With r2SCAN, we obtain for the strontium zinc titanium oxide SrZnTi₂O₆ in C2/c, #15 an E_above_hull of 69 meV/atom, a cohesive energy per atom of 5.96 eV/atom and a crystal density of 3.95 g/cc.
Calculations on intermetallic CaCuBi₂ in P4/nmm, #129 with r2SCAN+rVV10 yield a bulk resistivity times mean free path along the axis where the product is largest of 34.9 ×10⁻¹⁶ Ω m².
Calculations on ordered TiGe₀.₅Si₁.₅ in C222₁, #20 (temp. 300 K) with r2SCAN yield a 50% thermal conductivity accumulation frequency of 80 cm^-1 and a 90% thermal conductivity accumulation frequency of 223 cm^-1.
With PBEsol, we obtain for intermetallic WCo₃ in R3̄m, #166 a net spin moment of 0.15 μ_B/atom.
Calculations on Cd₃AsIBr₂ in Pm, #6 with r2SCAN+rVV10 yield a cell volume per atom of 32.4 Å³/atom.
With r2SCAN, we obtain for the sodium gadolinium oxide NaGdO₂ in I4₁/amd, #141 an E_above_hull of 0.0 meV/atom, a cohesive energy per atom of 5.65 eV/atom and a crystal density of 6.22 g/cc.
Calculations on MoIr₃/H-terminated diamond(111) with r2SCAN yield an interface energy per unit area of 2.30 J m⁻².
Calculations on the hafnium tin oxide HfSn₂O₆ in Pnnm, #58 (temperature: 300, grain: 20) with Boltzmann equation in r2SCAN yield an average κL at 300 K (BTE, r2SCAN) of 25.61 W m-1 K-1, a smallest eigenvalue of the κL tensor at 300 K (r2SCAN-BTE) of 16.92 W m-1 K-1, a max/min LTC anisotropy at 300 K (DFT-r2SCAN + BTE) of 2.34, a mean relative spectral width of the phonon modes at 300 K from Boltzmann transport theory at the r²SCAN level of 0.90 %, a coherence fraction κC/(κP + κC) at 300 K from r2SCAN BTE calculations of 2.00 % and an isotropically averaged lattice contribution to the thermal conductivity for a crystallite size of 20 nm at 300 K (DFT, r2SCAN) of 7.6 W m-1 K-1.
Calculations on the cesium silver arsenide Cs₂AgAs in Cmcm, #63 with r2SCAN+rVV10 yield a crystal density of 5.24 g/cc and a cohesive energy per atom of 2.44 eV/atom.
Calculations on defect pyrochlore CsFe₂F₆ in Pnma, #62 with r2SCAN+U yield a NN Fe–F separation of 1.92 Å and a NN Cs–F separation of 3.12 Å.
Calculations on C₂₈H₂₂Cl₂CuN₆O₂S₂ in P1̄, #2 with r2SCAN+rVV10 yield an E_above_hull of 239 meV/atom, a cohesive energy per atom of 5.09 eV/atom and a crystal density of 1.70 g/cc.
With HSE06, we obtain for an As-for-O substitution in amorphous Al₂O₃ (remark: this method missed its lab check; a learned potential made the glass; often inside a band) a spread (1σ) across sites of the vertical defect level above Ev for charge +1 to 0 of 0.23 eV.
With r2SCAN+rVV10, we obtain for the calcium antimonide Ca₂Sb₃ in Pnna, #52 a Ca 3d contribution to N(EF) in states per eV per Ca atom of 0.092, a Sb 5s contribution to N(EF) in states per eV per Sb atom of 0.030 and a Sb 5p contribution to N(EF) in states per eV per Sb atom of 0.22.
Calculations on Na2MnSn2S6 in C2/m with r2SCAN yield a band center ε_3p − E_VBM of occupied S states of -2.75 eV.
With HSE06 + spin-orbit coupling, we obtain for conduction electrons in La₄TiO₄Se₄ in C2/m, #12 a Seebeck coefficient at 900 K and a carrier concentration of 1e+18 cm⁻³ of -658 uV/K, a Seebeck coefficient at 900 K and a carrier concentration of 1e+19 cm⁻³ of -462 uV/K, a Seebeck coefficient at 900 K and a carrier concentration of 1e+20 cm⁻³ of -262 uV/K and a Seebeck coefficient at 900 K and a carrier concentration of 1e+21 cm⁻³ of -42 uV/K.
Calculations on intermetallic CoPt₄ in R3̄m, #166 with r2SCAN yield a bulk resistivity times mean free path along the axis where the product is largest of 19.0 ×10⁻¹⁶ Ω m².